First-principles data

BeCu$_2$S$_2$ (C222) | HSE06 hybrid DFT | E$_f$: -0.46 eV per atom
PtNa (P6$_3$/mmc) | r2SCAN meta-GGA | E$_f$: -0.23 eV per atom